Calculations on MgSnAsP (Cc, No. 9) with HSE06 + SOC yield a undoped conductivity over relaxation time (900 K) of 0.00011 ×10¹⁸ per Ω m s. Calculations on indium(I) sulfide (In₂S) (P31m, No. 157) with HSE06 + SOC yield a undoped conductivity over relaxation time (a, 300 K) of 35 ×10¹⁸ per Ω m s, a undoped conductivity over relaxation time (a, 600 K) of 40 ×10¹⁸ per Ω m s, a undoped conductivity over relaxation time (a, 900 K) of 49 ×10¹⁸ per Ω m s, a undoped conductivity over relaxation time (c, 300 K) of 19 ×10¹⁸ per Ω m s, a undoped conductivity over relaxation time (c, 600 K) of 25 ×10¹⁸ per Ω m s and a undoped conductivity over relaxation time (c, 900 K) of 35 ×10¹⁸ per Ω m s. Calculations on WMoSe4 (P-6m2) with HSE06 + SOC yield a undoped conductivity over relaxation time (a, 600 K) of 5.5e-05 ×10¹⁸ per Ω m s, a undoped conductivity over relaxation time (a, 900 K) of 0.0060 ×10¹⁸ per Ω m s, a undoped conductivity over relaxation time (c, 600 K) of 1.5e-05 ×10¹⁸ per Ω m s and a undoped conductivity over relaxation time (c, 900 K) of 0.0017 ×10¹⁸ per Ω m s. With r2SCAN + SOC, we obtain for Mg5Pd10Si16 (F-43m) (remark: The undoped crystal's own electrons and holes change the coefficient by 10 μV/K or more up to 10²¹ per cm³ at 300 K, up to 10²¹ at 600 K and up to 10²¹ at 900 K, and the second set's often at heavier doping and lower temperature too. Those values, of which some even have their sign reversed, hang on the overlap, and on giving electrons and holes the same relaxation time. HSE06 gives these bands no gap) a undoped conductivity over relaxation time (300 K) of 32 ×10¹⁸ per Ω m s, a undoped conductivity over relaxation time (600 K) of 38 ×10¹⁸ per Ω m s and a undoped conductivity over relaxation time (900 K) of 42 ×10¹⁸ per Ω m s.